r²SCAN+U predicts that orthorhombic HoVO₃ [#62] (evaluated at temperature T = 300 K) has a frequency below which heat is carried (50%) of 62 cm-1 and a frequency below which heat is carried (90%) of 268 cm-1.
r²SCAN with HSE06 band edges gives La on the Sr site in monoclinic Sr₂Bi₂O₂S₃ [#12] (defect formation energy minimized over growth conditions) a formation energy with Fermi level in mid gap of 0.18 eV.